First-principles data

We ran r2SCAN on Y$_{3}$Mg$_{2}$Pd$_{2}$ (space group Cmmm) and found that its log moment slope with log volume is 1.77 and its hydrostatic bulk modulus is 57.4 GPa.
We ran r2SCAN+rVV10 with HSE06 band edges on a NdCd (110)/CaCd$_{2}$As$_{2}$ (0001) Schottky contact (remark: this method failed a lab check: a barrier's change between two metals on one substrate; 4f levels left out) and found that its electron barrier is 0.609 eV and its hole barrier is 0.297 eV.
We ran r2SCAN on Sc$_{2}$MnRh$_{3}$ (space group P$\bar{3}$m1) and found that its volume is 15.6 Å³/atom.
When Y$_{2}$VZnN (space group P4/mmm) is calculated with r2SCAN, the unscreened plasma energy of free electrons is 2.53 eV, the least unscreened plasma energy over polarisations is 2.45 eV, the lowest plasmon is 9.21 eV, the sunlight absorbed by an opaque piece is 49 %, the daylight through a 10 nm film is 28 % and the width of hyperbolic range is 0.00 eV.
When Hf10Ga6C (space group P-31m) is calculated with r2SCAN, the electrons per atom (filled shells, C 2p) is 3.3 and the band centre from the Fermi level (filled shells, C 2p) is -3.41 eV.
When a disordered solid solution of Sn$_{0.257}$Pb$_{0.743}$Te (space group Fm$\bar{3}$m) is calculated with r2SCAN+rVV10, the mixing energy is 3.3 meV/atom, the interaction parameter is 0.034 eV per shared site, the density is 7.72 g/cm³ and the volume above Vegard's law is 0.1 %.
When Mg$_{3}$Pt$_{4}$Al$_{7}$ (space group C2/m) is calculated with r2SCAN, the calculated band gap is 0.00 eV.
When La2CoSi3 (space group Fmmm) is calculated with r2SCAN, the elastic constant (C11) is 203 GPa, the elastic constant (C12) is 42.4 GPa, the elastic constant (C13) is 44.3 GPa, the elastic constant (C22) is 151 GPa, the elastic constant (C23) is 41.7 GPa and the elastic constant (C33) is 202 GPa.
We ran HSE06+D3(BJ) on Ba$_{Mg}$ in MgVI$_{4}$ (space group R$\bar{3}$m) (on 1 of 4 sublattice sites) (remark: doubtful: it includes the strain energy of another functional's geometry) and found that its substitution energy is -1.08 eV.
We ran r2SCAN+rVV10 on Rb$_{3}$Y$_{2}$NpSe$_{6}$ (space group C2/m) and found that its mean electron mass is 0.57 m_e.
When NbV$_{4}$Fe$_{5}$ (space group P4/mmm) is calculated with r2SCAN + spin-orbit coupling, the orbital moments (spins along a, Nb) is -0.006 μB.
When a (111)-oriented surface of BaCaGaF$_{7}$ (space group P2/c) (top layer 4 F, then 3 F) is calculated with r2SCAN, the filled surface states above valence top is 0.47 eV, the empty surface states below conduction bottom is 0.27 eV and the tensile surface stress averaged over directions is 0.8 N/m.
When SnGe$_{11}$Si$_{2}$ (space group R3m) is calculated with PBEsol, the energy of formation is 0.03 eV/atom.
When ZrS$_{2}$ monolayer on a Ta (110) electrode is calculated with r2SCAN+rVV10 (remark: the sheet didn't stay whole), the unrelaxed work of separation is 3.207 J/m², the spacing is 1.90 Å, the work function of the contact is 4.931 eV and the change of vacuum level on adding the sheet is 0.186 eV.
We ran G₀W₀@r2SCAN on RuB4 (space group Pmmn) and found that its lifetime of electrons at 2 eV by G0W0 is 11.0 fs, its inelastic mean free path of electrons at 2 eV by G0W0 is 6.4 nm, its inelastic mean free path of electrons at 5 eV by G0W0 is 2.4 nm, its lifetime of holes at 2 eV by G0W0 is 14.2 fs and its inelastic mean free path of holes at 2 eV by G0W0 is 5.0 nm.
When negative charge carriers (e⁻) in Sr$_{3}$Ge$_{2}$N$_{2}$ (space group P2$_{1}$/m) is calculated with HSE06 + spin-orbit coupling, the Seebeck coefficient at 300 K (doping 1e+18 per cm³) is -3 μV/K, the Seebeck coefficient at 300 K (doping 1e+19 per cm³) is -3 μV/K, the Seebeck coefficient at 300 K (doping 1e+20 per cm³) is -2 μV/K and the Seebeck coefficient at 300 K (doping 1e+21 per cm³) is -2 μV/K.